DFT results

Ce1 O4 Sr2 (#55) by derived from AMSET without the carriers' screening of phonons (r2SCAN's bands fitted to HSE06's, with spin-orbit coupling), and from the phonons' Boltzmann equation (r2SCAN) -> peak figure of merit with electrons at 900 K for the lattice scaled from 300 K 0.0167